- Rb₄ScPu₃Se₈ [No. 166]: r²SCAN+rVV10 E_hull 5 meV per atom, cohesive energy Ec 4.34 eV per atom, calculated density 5.94 g/cm^3, SOC-corrected formation energy -1.813 eV per atom
- SrTbAuTe₃ [No. 63]: r²SCAN+rVV10 (remark: 4f levels left out) E_hull 10 meV per atom, calculated density 7.59 g/cm^3, SOC-corrected formation energy -1.373 eV per atom
- Er2GeI2 [P-3m1]: r²SCAN+rVV10 (remark: 4f levels left out) E_hull 0.0 meV per atom, calculated density 6.96 g/cm^3, SOC-corrected formation energy -1.399 eV per atom
- RbPu(SO₄)₂ [No. 13]: r²SCAN+U E_hull 0.0 meV per atom, calculated density 4.65 g/cm^3